First-principles data

formula, method, remark, result
fcc Co(111)/KSnAs(10-10), r²SCAN+rVV10, this method failed a lab check: work of separation, work of separation per unit area 1.63 J m-2
Ta2B(001)/WC(10-10), r²SCAN+rVV10, -, work of separation per unit area 5.94 J m-2; shortest interatomic distance across the interface 1.67 Å; contact potential -0.231 eV
Al(110)/Co2MnSi(110), r²SCAN+rVV10, -, work of separation per unit area 3.44 J m-2; shortest interatomic distance across the interface 2.38 Å; contact potential -0.664 eV
Ru(0001) deposited on corundum-type In2O3(01−12), r²SCAN+rVV10, this method failed a lab check: a work of adhesion's change between two substrates, "interface separation energy 2.29 J m-2; effective work of adhesion min(W_sep, 2γ_metal) 2.29 J m-2; angle of contact 107 deg"
P42/mnm MgF2(100) on R-3c Al2O3(01-12), r²SCAN+rVV10, -, work of separation per unit area 1.68 J m-2; shortest interatomic distance across the interface 1.75 Å; interfacial dipole 1.01 eV
InGaSb2(100) [zincblende (110)]/HgCdTe2(001) [zincblende (100)], r²SCAN+rVV10, -, work of separation per unit area 0.37 J m-2; shortest interatomic distance across the interface 2.68 Å; interfacial dipole -0.01 eV
Fm-3m Au(111) on I4/mmm Ba2ZrS4(001), r²SCAN+rVV10, this method failed a lab check: work of separation, work of separation per unit area 0.879 J m-2
tetragonal MoO2(101)/B4C(010), r²SCAN+rVV10, this method failed a lab check: work of separation, work of separation per unit area 2.90 J m-2
InGaZnO4(11-20)/MgGeO3(110), r²SCAN+rVV10, -, work of separation per unit area 1.11 J m-2; shortest interatomic distance across the interface 1.90 Å; interfacial dipole -0.18 eV
YN(100)/CaS(100), r²SCAN+rVV10, -, work of separation per unit area 0.54 J m-2; shortest interatomic distance across the interface 2.70 Å; interfacial dipole -0.06 eV
hexagonal NbN(10-11)/As2S3(010), r²SCAN+rVV10, this method failed a lab check: work of separation, work of separation per unit area 2.87 J m-2
TiW(100) [bcc (100)]/Pm(0001), r²SCAN+rVV10, -, work of separation per unit area 2.70 J m-2; shortest interatomic distance across the interface 2.92 Å; contact potential 0.63 eV
ZnTe(110)/Ca2Si(011), r²SCAN+rVV10, -, work of separation per unit area 1.26 J m-2; shortest interatomic distance across the interface 2.28 Å; interfacial dipole 2.20 eV
ZrS3(001)/YNiSb(110), r²SCAN+rVV10, -, work of separation per unit area 1.28 J m-2; shortest interatomic distance across the interface 2.23 Å; interfacial dipole 1.34 eV
LiBr(100)/SiS2(110), r²SCAN+rVV10, -, work of separation per unit area 0.196 J m-2; shortest interatomic distance across the interface 2.80 Å; interfacial dipole 0.687 eV
CoSi2(110)/Ca2GeO4(010), r²SCAN+rVV10, this method failed a lab check: work of separation, work of separation per unit area 1.10 J m-2
LiCl(100)/hexagonal MoTe2(0001), r²SCAN+rVV10, -, work of separation per unit area 0.23 J m-2; shortest interatomic distance across the interface 3.57 Å; interfacial dipole 0.08 eV
P63/mmc Mg(0001) on P63/mmc Sc2O2S(0001), r²SCAN+rVV10, this method failed a lab check: work of separation, work of separation per unit area 0.423 J m-2
F-43m NbRuSb(110) on I-42d CdSiAs2(101), r²SCAN+rVV10, -, work of separation per unit area 1.49 J m-2; shortest interatomic distance across the interface 2.47 Å; interfacial dipole -0.251 eV
ZnTe(100)/SrS2(001), r²SCAN+rVV10, -, work of separation per unit area 1.59 J m-2; shortest interatomic distance across the interface 2.31 Å; interfacial dipole -0.333 eV
F-43m GaSb(111)A on Pnma BaBr2(001), r²SCAN+rVV10, -, work of separation per unit area 0.36 J m-2; shortest interatomic distance across the interface 2.68 Å; interfacial dipole 0.61 eV
TlInSe2(110)/ScAl3C3(0001), r²SCAN+rVV10, -, work of separation per unit area 1.38 J m-2; shortest interatomic distance across the interface 2.64 Å
rhombohedral CuAlO2(01-12)/CuCrO2(1-102), r²SCAN+rVV10, -, work of separation per unit area 2.72 J m-2; shortest interatomic distance across the interface 1.88 Å; interfacial dipole 0.119 eV
P63mc BeO(11-20) on R3m GeTe(11-20), r²SCAN+rVV10, -, work of separation per unit area 0.26 J m-2; shortest interatomic distance across the interface 3.21 Å; interfacial dipole 0.01 eV
R-3m KYS2(10-14) on Fddd Ag2SeO4(011), r²SCAN+rVV10, -, work of separation per unit area 0.910 J m-2; shortest interatomic distance across the interface 2.25 Å; interfacial dipole -1.10 eV
"NbSi2(10-10)/Ge(110), coincidence cell 2", r²SCAN+rVV10, this method failed a lab check: work of separation, work of separation per unit area 2.33 J m-2
W(110) deposited on KTaO3(110), r²SCAN+rVV10, this method failed a lab check: a work of adhesion's change between two substrates, "interface separation energy 1.74 J m-2; effective work of adhesion min(W_sep, 2γ_metal) 1.74 J m-2; angle of contact 124 deg"
Ta2N(0001)/ThSiO4(110), r²SCAN+rVV10, this method failed a lab check: work of separation, work of separation per unit area 2.07 J m-2
fcc Co(100)/AlB2-type YSi2(10-10), r²SCAN+rVV10, -, work of separation per unit area 3.37 J m-2; shortest interatomic distance across the interface 2.21 Å; contact potential -0.19 eV
MgS(100)/ZnSe(100), r²SCAN+rVV10, -, work of separation per unit area 0.435 J m-2; shortest interatomic distance across the interface 2.41 Å; interfacial dipole -1.09 eV
ZnGa2O4(100)/monoclinic Ga2O3(100), r²SCAN+rVV10, -, work of separation per unit area 1.14 J m-2; shortest interatomic distance across the interface 1.87 Å; interfacial dipole -0.106 eV
Ga(001)/hexagonal GaN(11-20), r²SCAN+rVV10, this method failed a lab check: work of separation, work of separation per unit area 1.46 J m-2